First-principles data

Task: estimate the LDA result for a sheet of Au2SbF8 (C2/m) (2 layers).
Answer: calculated E_gap 0.00 eV

Task: estimate the HSE06 result for an O self-interstitial in a-Al–O (40 at.% Al and 60 at.% O) (⟨…⟩ over sites) (remark: this method failed its lab check; a learned potential made the glass).
Answer: (1+/0) defect level above the top of the valence band 0.70 eV, (1+/0) defect level below the bottom of the conduction band 4.77 eV, (0/1-) defect level above the top of the valence band 2.18 eV, (0/1-) defect level below the bottom of the conduction band 3.28 eV, (1-/2-) defect level above the top of the valence band 1.74 eV and (1-/2-) defect level below the bottom of the conduction band 3.72 eV

Q: What does MN15 give for ScSH (P-6m2)?
A: The calculated E_gap is 3.39 eV.

Task: estimate the r2SCAN result for BaCuZn2 (R3m).
Answer: d_NN(Cu–Zn) 2.51 Å, smallest zinc–zinc separation d_min 2.55 Å and d_NN(Ba–Cu) 3.22 Å

Q: What does r²SCAN+rVV10 give for Pt3Sn(111) on a berlinite-structured GaPO4(01−12) substrate (remark: this method failed a lab check: a work of adhesion's change between two substrates)?
A: The work of separation (WoS) is 0.82 J m-2, the work of adhesion W_ad (at most 2γ_metal) is 0.82 J m-2 and the wetting angle is 121 °.

Task: estimate the PBEsol result for CuAlC4N4 (P-43m).
Answer: static ε_r 3.5

Task: estimate the r2SCAN result for LaCuTa2O7Cl (P4/mmm).
Answer: electric field gradient (EFG) V_zz at chlorine nuclei -13.4 ×10²¹ V/m², asymmetry parameter of the electric field gradient at Cl 0.03, magnitude of the Cl quadrupole coupling constant 26.5 MHz and frequency of the uppermost Cl NQR line 13.3 MHz

Task: estimate the r2SCAN result for MnFe3Si8 (P4/mmm).
Answer: electric field gradient (EFG) V_zz at manganese nuclei 0.58 ×10²¹ V/m², asymmetry parameter of the electric field gradient at Mn 0.00, magnitude of the Mn quadrupole coupling constant 4.64 MHz and frequency of the uppermost Mn NQR line 1.39 MHz